Calculated properties

PbMgSnSe3 in Imm2 by mBEEF -> volume of the conventional unit cell 311.7 Å³, number of formula units Z 2